DFT results

Mg2HgZnS4 (I-42m, #121), zinc-on-magnesium antisite defect, at the chemical potential limit most favorable to the defect; r²SCAN with HSE06 band edges (remark: further charges may be stable); defect formation energy ΔH_D,q (q = +2, E_F = E_V): -0.22 eV; defect formation energy ΔH_D,q (q = 0, E_F = E_V): 0.02 eV
In7AlSb8 (F-43m, #216), Sb 3d core level, reference: antimony, in space group 166; r²SCAN; core-level-to-VBM binding energy difference: 527.49 eV; core-level shift (CLS): -0.71 eV; initial-state shift: -1.06 eV; core-hole screening contribution to the binding energy shift: 0.34 eV